Formula; Space group; Theory; Magnetic moment per atom [μ_B/atom]; observed
Ni2MnGa; Fm-3m; vdW-DF-cx; 1.01; saturation moment per atom = 1.04 μB